Simulation summary

DFT-HSE06 predicts that InCr2VO6 (R3) has a calculated E$_g$^dir of 3.26 eV.
r²SCAN + SOC predicts that Cs$_2$LiIrF$_6$ (Fm-3m, #225) has a depth of the split-off band below the valence-band maximum of 0.75 eV, a spin-orbit-induced spin splitting in the valence band of 0.00 meV, a coefficient α of the SOC-induced valence-band spin splitting of 0.00 eV Å, a conduction-band spin splitting of 0.00 meV and a coefficient α of the linear-in-k spin splitting in the conduction band of 0.00 eV Å.
DFT-r2SCAN predicts that a (10-10) slab of Rh$_2$In$_2$Sn (P-3m1, #164) (t$_{film}$ = 7.7 Å) has an electron work function of 4.49 eV.
GW (G₀W₀@r²SCAN) predicts that LuCuS$_2$ (P3m1, #156) has a VBM quasiparticle weight Z of 0.72 and a QP weight at the CBM of 0.78.
HSE06 + SOC gives free carriers (electrons) in CaLu$_2$O$_4$ (Cmcm, #63) a Seebeck coefficient (1e+18 cm⁻³ doping, 300 K) of -460 uV/K, a Seebeck coefficient (1e+19 cm⁻³ doping, 300 K) of -265 uV/K, a Seebeck coefficient (1e+20 cm⁻³ doping, 300 K) of -100 uV/K and a Seebeck coefficient (1e+21 cm⁻³ doping, 300 K) of -24 uV/K.
r²SCAN+rVV10 gives I4/mcm CuAl2(211) on Pm-3m HfIr3(111), fit 3 a work of separation of 4.27 J m⁻², a minimum atom–atom distance between film and substrate of 2.37 Å and a contact potential V$_c$ of -0.668 eV.
r²SCAN with HSE06 band edges predicts that a N$_{\mathrm{O}}$ center in Bi$_{10}$O$_{12}$(SeO$_4$)$_3$ (C2, #5) (4c (0.17, 0.74, 0.97)) has a (0/+) defect level above the top of the valence band of 1.11 eV, a (0/+) defect level below the bottom of the conduction band of 2.80 eV, a (-/0) defect level above the top of the valence band of 1.23 eV and a (-/0) defect level below the bottom of the conduction band of 2.68 eV.
DFT-r2SCAN gives pentamagnesium digallide (Ibam, #72) (wavelength: 633, thickness: 10) a volume-normalized absorption cross-section of a small spherical particle in water, averaged over λ = 400–700 nm of 7.2 μm² per μm³, a volume-normalized absorption cross-section of a small spherical particle in water, averaged over λ = 700–1350 nm of 2.7 μm² per μm³ and a mean interband contribution to Im ε between 800 and 2500 nm of 32.3.
DFT-r2SCAN gives SrSi7P10 (P1) a ratio of bulk to shear moduli (K/G) of 1.61, a compressional wave velocity of 6.30 km/s, a shear-wave speed c$_s$ of 3.67 km/s, an average elastic wave velocity v$_m$ of 4.07 km/s, a θ$_{Debye}$ of 444 K and a lower limit of lattice thermal conductivity of 1.0 W m-1 K-1.
DFT-r2SCAN gives ordered Hf$_{0.75}$Ti$_{0.25}$Fe (P4/mmm, #123) a calculated band-gap energy of 0.00 eV.
r²SCAN+rVV10 gives C$_6$H$_8$BaO$_{10}$S$_2$ (P-1, #2) a ΔH$_f$ of -1.04 eV atom⁻¹.
optPBE-vdW gives gamma-Nb$_4$N$_3$ ([110] axis strained by +1.5%, remaining dimensions unchanged) a calculated band-gap energy of 0.00 eV. In experiments on unstrained Nb4N3 (tetragonal, I4/mmm), the band gap is 0 eV (a metal, no gap).